DFT results

Task: estimate the r²SCAN result for monoclinic La3Co2Cu (#14).
Answer: magnetic moment 0.00 μB per formula unit

Task: estimate the PBE result for cubic MoNiSi (#216) (remark: another spin order may be lower).
Answer: magnetic moment 1.45 μB per formula unit